Within SCAN, NiAs-type BaO in P63/mmc, No. 194 (+2.4% uniaxial strain along [1-100], other dimensions held) is found to have an energy relative to the unstrained structure of 3.789 meV/atom and a uniaxial normal stress (compression negative) of 2.649 GPa.
An oxygen substitutional on phosphorus (O_P) in PtSi3P2 in P1, No. 1 (site 1a at 0.94 0.56 0.6) was studied in r²SCAN with HSE06 band edges, where its ZPL position for hole capture by a center of charge 0 equals 0.58 eV, its lattice relaxation energy for hole capture by the 0 charge state equals 0.21 eV, its average phonon energy for hole capture in charge state 0 equals 28 meV, its S (Huang–Rhys, lower bound) for h⁺ capture at q = 0 equals 7.4, its classical barrier ΔEb for non-radiative hole capture in the 0 charge state equals 0.16 eV and its peak photon energy emitted if hole capture by the 0 charge state is radiative equals 0.37 eV.
RbKNaBi in P63mc, No. 186 was studied in HSE06 hybrid DFT, where its calculated E_gap equals 0.39 eV.
Within r2SCAN meta-GGA, BaAu2Zn in R-3m is found to have a N(EF) with SOC of 0.44 per eV per atom.